Simulation summary

* Rb6Ag2O (space group P63mc): r2SCAN N(EF) 0.40 per eV per atom
* Ag3In2Ga2 (space group C2/m, monoclinic): r2SCAN Ag 4d orbital occupancy per atom 9.8, centroid of the occupied Ag 4d PDOS (EF = 0) -5.38 eV, In 5s orbital occupancy per atom 1.2, centroid of the occupied In 5s PDOS (EF = 0) -5.60 eV, In 5p orbital occupancy per atom 2.1, centroid of the occupied In 5p PDOS (EF = 0) -3.49 eV